OF2 [Pnma] by r2SCAN+rVV10 → energy above hull 82 meV/atom, cohesive energy 1.57 eV/atom, density 2.28 g/cm³